Na2Se2 (sodium diselenide) (space group P63/mmc, No. 194)
functional: r2SCAN+rVV10
mean on site force constant (Na): 35 N/m
mean on site force constant (Se): 81 N/m

Bi(SeO3)Cl (space group Pnma)
functional: r²SCAN
mean on site force constant (Bi): 155 N/m
mean on site force constant (Se): 510 N/m
mean on site force constant (Cl): 43 N/m
mean on site force constant (O): 214 N/m